Calculated properties

| compound | symmetry | theory | result |
|---|---|---|---|
| Sn3(P2O7)2 | #2 | r2SCAN+rVV10 | elastic constant C24 3.5 GPa; elastic constant C25 -0.3 GPa; elastic constant C26 -9.7 GPa; elastic constant C34 7.4 GPa; elastic constant C35 3.1 GPa; elastic constant C36 -4.9 GPa |
| MnPd8Cu2 | #12 | r²SCAN | elastic constant C11 256 GPa; elastic constant C12 155 GPa; elastic constant C13 103 GPa; elastic constant C22 215 GPa; elastic constant C23 149 GPa; elastic constant C33 262 GPa |
| Ca3Ga2Al9 | #71 | r²SCAN | elastic constant C11 92.2 GPa; elastic constant C12 41.9 GPa; elastic constant C13 43.9 GPa; elastic constant C22 117 GPa; elastic constant C23 34.6 GPa; elastic constant C33 91.6 GPa |
| Sr2YNi2AlO7 | Ima2 | r2SCAN+U and HSE06 | elastic constant C44 54.8 GPa; elastic constant C55 35.1 GPa; elastic constant C66 39.4 GPa |
| KPdPaS3 | #63 | r²SCAN | elastic constant C44 11.7 GPa; elastic constant C55 28.2 GPa; elastic constant C66 18.3 GPa |
| Zr3AlN | #63 | r²SCAN | elastic constant C44 93.6 GPa; elastic constant C55 113 GPa; elastic constant C66 127 GPa |
| EuRh3B2 | #191 | r²SCAN | elastic constant C11 350 GPa; elastic constant C12 136 GPa; elastic constant C13 128 GPa; elastic constant C33 378 GPa; elastic constant C44 101 GPa |
| La3Au2In4 | #12 | r²SCAN | elastic constant C11 106 GPa; elastic constant C12 57.2 GPa; elastic constant C13 34.0 GPa; elastic constant C22 128 GPa; elastic constant C23 46.4 GPa; elastic constant C33 108 GPa |
| C3H7O2N | #2 | r2SCAN+rVV10 | elastic constant C24 -8.2 GPa; elastic constant C25 -2.6 GPa; elastic constant C26 -0.3 GPa; elastic constant C34 -0.4 GPa; elastic constant C35 1.4 GPa; elastic constant C36 -0.2 GPa |
| CuCoSe4 | #14 | r²SCAN | elastic constant C44 48.1 GPa; elastic constant C55 44.9 GPa; elastic constant C66 45.7 GPa; elastic constant C15 4.7 GPa; elastic constant C25 -0.1 GPa; elastic constant C35 1.5 GPa |
| GaZr4N3 | #194 | r²SCAN | elastic constant C11 352 GPa; elastic constant C12 121 GPa; elastic constant C13 122 GPa; elastic constant C33 313 GPa; elastic constant C44 136 GPa |
| RbAlF4 | Pmmn | r²SCAN | elastic constant C44 24.1 GPa; elastic constant C55 25.1 GPa; elastic constant C66 38.0 GPa |
| Sr2CrHfO6 | I4/m | r2SCAN+U | elastic constant C16 9.7 GPa |
| BiCuO2 | P21/m | r2SCAN+rVV10 | elastic constant C46 -14.3 GPa |
| ScMgPt2Ga2 | #164 | r²SCAN | elastic constant C11 244 GPa; elastic constant C12 144 GPa; elastic constant C13 74.8 GPa; elastic constant C33 128 GPa; elastic constant C44 36.4 GPa; elastic constant C14 5.7 GPa |
| Ba3SrMo4O16 | #1 | r²SCAN | elastic constant C11 103 GPa; elastic constant C12 47.7 GPa; elastic constant C13 55.3 GPa; elastic constant C22 93.5 GPa; elastic constant C23 43.7 GPa; elastic constant C33 103 GPa |
| Ti3VC2 | #74 | r²SCAN | elastic constant C44 88.5 GPa; elastic constant C55 117 GPa; elastic constant C66 112 GPa |
| Am2Ge2O7 | #227 | r²SCAN | elastic constant C11 329 GPa; elastic constant C12 139 GPa; elastic constant C44 108 GPa |
| magnesium metaborate | #15 | r²SCAN | elastic constant C44 163 GPa; elastic constant C55 103 GPa; elastic constant C66 63.8 GPa; elastic constant C15 -12.0 GPa; elastic constant C25 -32.8 GPa; elastic constant C35 -59.2 GPa |
| AgB2AsO6 | #15 | r2SCAN+rVV10 | elastic constant C46 -7.2 GPa |
| C13H9ClO2 | P-1 | r2SCAN+rVV10 | elastic constant C45 0.9 GPa; elastic constant C46 1.1 GPa; elastic constant C56 -0.3 GPa |
| fluorite-type scandium(II) hydride | #225 | r²SCAN | elastic constant C11 178 GPa; elastic constant C12 63.0 GPa; elastic constant C44 86.5 GPa |
| Ca2Pt6As | #12 | r²SCAN | elastic constant C44 30.4 GPa; elastic constant C55 47.2 GPa; elastic constant C66 75.0 GPa; elastic constant C15 8.1 GPa; elastic constant C25 -2.0 GPa; elastic constant C35 9.3 GPa |
| Cs2IrOCl5 | #63 | r2SCAN+rVV10 | elastic constant C44 7.2 GPa; elastic constant C55 13.2 GPa; elastic constant C66 11.2 GPa |